Calculated properties

Crystal	Case	Method	Remark	Result
non-crystalline N57.14Si42.86	Si-site In (InSi)	HSE06 hybrid DFT	this method missed its lab check in oxides; a learned potential made the glass; only 2 of 6 sites gave a value	site-to-site standard deviation of the vertical transition level (0 → -1) relative to the valence band maximum 0.89 eV; site-to-site standard deviation of the vertical transition level (-2 → -1) relative to the valence band maximum 0.28 eV; site-to-site standard deviation of the vertical transition level (-2 → -3) relative to the valence band maximum 0.20 eV
non-crystalline Al28.57Mg14.29O57.14 (at.%)	interstitial C (C(i))	HSE06 hybrid DFT	this method missed its lab check; a learned potential made the glass	site-to-site standard deviation of the vertical transition level (+3 → +2) relative to the valence band maximum 0.42 eV; site-to-site standard deviation of the vertical transition level (+1 → +2) relative to the valence band maximum 0.81 eV; site-to-site standard deviation of the vertical transition level (+1 → 0) relative to the valence band maximum 0.25 eV; site-to-site standard deviation of the vertical transition level (0 → +1) relative to the valence band maximum 0.49 eV; site-to-site standard deviation of the vertical transition level (-1 → 0) relative to the valence band maximum 0.20 eV; site-to-site standard deviation of the vertical transition level (-2 → -1) relative to the valence band maximum 0.97 eV
amorphous InGaZnO4	Cd on Zn's site	HSE06 hybrid DFT	this method missed its lab check; a learned potential made the glass	site-to-site standard deviation of the vertical transition level (+1 → 0) relative to the valence band maximum 0.06 eV
non-crystalline Zr33.33O66.67 (at.%)	Zr-site Pd (PdZr)	HSE06 hybrid DFT	this method missed its lab check; a learned potential made the glass	site-to-site standard deviation of the vertical transition level (-4 → -3) relative to the valence band maximum 0.58 eV